First-principles data

K2HfH6 [P-62m], Ba on K's site | HSE | (1+/0) level relative to the valence band maximum: 4.14 eV | (1+/0) level's depth below the conduction band minimum: 0.75 eV | (0/1−) level relative to the valence band maximum: 4.68 eV | (0/1−) level's depth below the conduction band minimum: 0.21 eV
calcium zirconate (10-11) surface [R-3c, rhombohedral], terminated by CaO over O, from the bulk band edges | HSE | surface EA: 1.5 eV
Ca3P4 [Fdd2] | HSE06+SOC | undoped electrical conductivity over relaxation time along the a axis at 900 K: 0.00091 ×10¹⁸ per Ω m s | undoped electrical conductivity over relaxation time along the b axis at 900 K: 0.0021 ×10¹⁸ per Ω m s | undoped conductivity σ along lattice vector c divided by scattering time τ at 900 K: 0.0025 ×10¹⁸ per Ω m s
SnGe4S5 [Immm, orthorhombic] | SOGGA | calculated bandgap energy: 0.0 eV
Mg3As2 [P42/nmc] | HSE | calculated bandgap energy: 1.9 eV [experimental value: Mg3As2 (cubic, Ia-3): band gap = 2.6 eV]
ericlaxmanite (Cu4O(AsO4)2) | r²SCAN | electron effective mass: 6.10 m₀
HfSn3Zr4N2 [Fmmm, orthorhombic] | r²SCAN (remark: without LO-TO splitting) | highest-frequency Γ mode without LO–TO splitting: 566 1/cm
Fe2NiAl [Immm, orthorhombic] | r²SCAN | electric field gradient Vzz at Al: 0.84 ×10²¹ V/m² | aluminum electric field gradient (EFG) asymmetry parameter: 0.29 | magnitude of the Al quadrupole coupling constant: 2.98 MHz | frequency of the uppermost Al NQR line: 0.880 MHz
Mg2RhZn6 [P42/mnm] | r²SCAN | width of the energy range where the principal components of Re ε differ in sign: 0.00 eV | average interband contribution to Im(ε) in the 800–2500 nm range: 45
SrPd6Sn4 (30-31) surface [P-6m2, hexagonal] | GGA-PBEsol | surface energy: 1.1 J/m²
TiCo3Ir2Al2 [P-4m2, tetragonal] | r²SCAN | perceptual lightness L*: 78 | a* (CIELAB colour): 1 | color parameter b*: 1 | C* value in CIELAB color space: 2
KPd2Se3 [R-3m, rhombohedral] | r²SCAN | B0: 28 GPa